Simulation summary

Q: What does PBE give for strontium magnesium vanadium oxide (SrMgVO4) (space group I4mm)?
A: The unit cell volume (14 atoms) is 170.7 Å³.

Q: What does r2SCAN give for ZrOsSi (space group Pnma)?
A: The unit cell volume (12 atoms) is 194.3 Å³.

Task: estimate the LDA result for BiSb3Te6 (space group Pm).
Answer: unit cell volume 322.5 Å³, number of atoms in the cell 10 and volume per atom 32.25 Å³

Task: estimate the LDA result for D022 TaAl3.
Answer: unit cell volume (Z = 2) 121.1 Å³ and volume per atom 15.14 Å³